First-principles data

ordered W0.5Mo0.5Se2 (space group P-3m1) by r2SCAN+rVV10 => % change in a per 1% change in cell volume 0.12, percentage change in lattice constant c for a volume change of 1% 0.76
ordered ZnSe0.5S0.5 (space group P-4m2) by DFT-r2SCAN => % change in a per 1% change in cell volume 0.34, percentage change in lattice constant c for a volume change of 1% 0.33
Gd2CuO4 (space group I4/mmm) by DFT-r2SCAN => % change in a per 1% change in cell volume 0.27, percentage change in lattice constant c for a volume change of 1% 0.47
MgCdZn2Te4 (space group I-42m) by r2SCAN+rVV10 => % change in a per 1% change in cell volume 0.36, percentage change in lattice constant c for a volume change of 1% 0.28
YNiP (space group P63/mmc) by DFT-r2SCAN => % change in a per 1% change in cell volume 0.23, percentage change in lattice constant c for a volume change of 1% 0.54
YNiB4 (space group I4/mmm) by DFT-r2SCAN => % change in a per 1% change in cell volume 0.35, percentage change in lattice constant c for a volume change of 1% 0.30
BaLa2In2O7 (space group P42/mnm) by DFT-r2SCAN => % change in a per 1% change in cell volume 0.32, percentage change in lattice constant c for a volume change of 1% 0.35
CsCu3O2 (space group P-3m1) by DFT-r2SCAN => % change in a per 1% change in cell volume 0.21, percentage change in lattice constant c for a volume change of 1% 0.58